Computed values

Task: estimate the r²SCAN with spin–orbit coupling result for PbBaCl4 in P4/mmm.
Answer: electronic band gap at the r2SCAN+SOC level 3.21 eV

Q: What does r²SCAN give for Np2BiTl3O9 in P-3m1?
A: The effective mass of holes in the a–b plane is 3.7 m₀ and the effective hole mass along the crystallographic c axis is 1.2 m₀.

Q: What does PBEsol give for AuBe5-type Ni5U (biaxial ε∥ = +3%, (111) plane)?
A: The lowest q = 0 optical phonon frequency ν_opt (minus sign if imaginary) is 77.59 cm^-1.

Task: estimate the r²SCAN+U result for YCu3O4 in Pm-3n.
Answer: lightness (L*) 45, CIELAB a* -4, CIE 1976 b* coordinate -12 and CIELAB chroma C* 12

Task: estimate the HSE06 with spin–orbit coupling result for Ge3TeSe2 in P3m1.
Answer: intrinsic S at 300 K -167 μV K⁻¹, intrinsic S at 600 K -125 μV K⁻¹ and intrinsic S at 900 K -93 μV K⁻¹

Q: What does AM05 give for TiHfN2O in I4mm?
A: The volume per atom is 15.5 Å^3/atom.

Q: What does r²SCAN+rVV10 give for C6H9NO6 in Cc?
A: The bulk-to-shear modulus ratio is 2.66, the longitudinal speed of sound is 4.39 km/s, the transverse speed of sound is 2.20 km/s, the average sound velocity is 2.46 km/s, the θD is 363 K and the minimal lattice thermal conductivity (k_min) is 1.2 W/m·K.

Task: estimate the r²SCAN result for the HfPtSr2O6 (10-1) surface in P2_1/c (outermost layer 2 O, subsurface O, from the bulk band edges).
Answer: surface EA 3.20 eV

Q: What does r²SCAN+U give for NpK5F9 in Cmc2_1?
A: The volume per atom is 17.2 Å^3/atom.

Task: estimate the r²SCAN result for a defect pair of a substitutional gold atom and interstitial vanadium in diamond cubic Si.
Answer: pair binding energy ((Au_{Si}-V_{i})^{••} from Au_{Si}^{×} + V_{i}^{••}, positive if bound) 1.03 eV, pair binding energy ((Au_{Si}-V_{i})^{•} from Au_{Si}^{×} + V_{i}^{•}, positive if bound) 1.36 eV, pair binding energy ((Au_{Si}-V_{i})^{×} from Au_{Si}′ + V_{i}^{•}, positive if bound) 1.75 eV and pair binding energy ((Au_{Si}-V_{i})′ from Au_{Si}′ + V_{i}^{×}, positive if bound) 1.72 eV

Q: What does r²SCAN give for In3CuSr in I4mm (same cell size and shape as LaCuIn3)?
A: The ρab (phonon-limited, 300 K) is 10.32 micro-ohm cm, the c-axis ρe-ph at 300 K is 11.49 micro-ohm cm, the e-ph coupling constant is 0.336 and the electron mean free path λ (300 K) is 13.38 nm.

Task: estimate the r²SCAN result for AgNi6Y12 in Im-3.
Answer: maximum on-site magnetic moment 0.18 μB, μ_0M_s 0.09 T and magnitude of the spin polarization at the Fermi level 19 %